Calculations on Cu₂AgAl₂ [P4/mbm, #127] with DFT (r2SCAN) yield a plasma frequency of 5.61 eV, a √⟨v_F²⟩ of 9.08 ×10⁵ m/s, a ρλ of 15.2 ×10⁻¹⁶ Ω m², a smallest principal plasma frequency of 5.36 eV, an ωp,max of 6.07 eV and a ρλ along the most favorable axis of 13.8 ×10⁻¹⁶ Ω m².
Calculations on TmNiGe2 [Cmcm] with DFT (r2SCAN) yield a plasma frequency of 4.65 eV, a √⟨v_F²⟩ of 6.13 ×10⁵ m/s, a ρλ of 15.0 ×10⁻¹⁶ Ω m², a smallest principal plasma frequency of 3.55 eV, an ωp,max of 5.19 eV and a ρλ along the most favorable axis of 12.5 ×10⁻¹⁶ Ω m².
Calculations on Co₃W(PO₄)₆ [P1, #1] with r2SCAN+U yield a plasma frequency of 0.23 eV, a √⟨v_F²⟩ of 0.43 ×10⁵ m/s, a ρλ of 458 ×10⁻¹⁶ Ω m², a smallest principal plasma frequency of 0.14 eV, an ωp,max of 0.33 eV and a ρλ along the most favorable axis of 237 ×10⁻¹⁶ Ω m².
Calculations on Au8Ga3 [Cmmm] with DFT (r2SCAN) yield a plasma frequency of 6.69 eV, a √⟨v_F²⟩ of 10.3 ×10⁵ m/s, a ρλ of 12.1 ×10⁻¹⁶ Ω m², a smallest principal plasma frequency of 6.41 eV, an ωp,max of 6.99 eV and a ρλ along the most favorable axis of 11.4 ×10⁻¹⁶ Ω m².
With r2SCAN+rVV10, we obtain for La2PBr2 [P-3m1] a plasma frequency of 2.88 eV, a √⟨v_F²⟩ of 5.56 ×10⁵ m/s, a ρλ of 33.2 ×10⁻¹⁶ Ω m², a smallest principal plasma frequency of 0.48 eV, an ωp,max of 3.51 eV and a ρλ along the most favorable axis of 22.4 ×10⁻¹⁶ Ω m².
With DFT (r2SCAN), we obtain for Nb₂FeIr₅ [Amm2, #38] a plasma frequency of 3.31 eV, a √⟨v_F²⟩ of 3.23 ×10⁵ m/s, a ρλ of 16.5 ×10⁻¹⁶ Ω m², a smallest principal plasma frequency of 2.82 eV, an ωp,max of 3.62 eV and a ρλ along the most favorable axis of 13.7 ×10⁻¹⁶ Ω m².
With r2SCAN+rVV10, we obtain for TiSnTe3 [Pnma] a plasma frequency of 0.45 eV, a √⟨v_F²⟩ of 1.66 ×10⁵ m/s, a ρλ of 438 ×10⁻¹⁶ Ω m², a smallest principal plasma frequency of 0.22 eV, an ωp,max of 0.61 eV and a ρλ along the most favorable axis of 265 ×10⁻¹⁶ Ω m².
With r2SCAN+rVV10, we obtain for MgSnN [C2/m] a plasma frequency of 5.00 eV, a √⟨v_F²⟩ of 9.98 ×10⁵ m/s, a ρλ of 20.2 ×10⁻¹⁶ Ω m², a smallest principal plasma frequency of 1.75 eV, an ωp,max of 6.00 eV and a ρλ along the most favorable axis of 14.1 ×10⁻¹⁶ Ω m².